Calculated properties

Within r²SCAN, CaFe₄Pt₂ (space group P4₂/mnm, #136) is found to have a unit cell volume of 226.2 Å³, a number of atoms in the cell of 14 and a volume per atom of 16.16 Å³.